{"formula": "CdPbO₃", "sg": "R-3", "xc": "DFT (PBEsol)", "unit cell volume (hexagonal axes) [Å³]": 418.4, "number of formula units Z": 6}
{"formula": "TlIn₃O₃(OH)₅F", "sg": "Cm", "xc": "HSE06+D3", "unit cell volume [Å³]": 364.0, "number of atoms in the cell": 36}
{"formula": "Ba2VPtO6", "sg": "Fm-3m", "xc": "PBE+U", "cell volume (40 atoms) [Å³]": 529.6}
{"formula": "Sc₃Zn₂Ga", "sg": "P-3m1", "xc": "DFT (r2SCAN)", "volume of the unit cell (Z = 1) [Å³]": 111.0, "volume per atom [Å³]": 18.51}
{"formula": "Bi₂O₂S", "sg": "C2/c", "xc": "DFT (r2SCAN)", "cell volume V [Å³]": 387.4, "number of atoms in the cell": 20, "volume per atom [Å³]": 19.37}
{"formula": "NaYTe₄", "sg": "P4/nbm", "xc": "r²SCANh", "volume of the unit cell (Z = 2) [Å³]": 374.3}
{"formula": "alpha-Cr", "xc": "r²SCAN0", "conventional cell volume (2 atoms) [Å³]": 29.18}
{"formula": "ScInGa₂O₆", "sg": "R3", "xc": "DFT-LDA", "unit cell volume (hexagonal axes, 30 atoms) [Å³]": 318.5}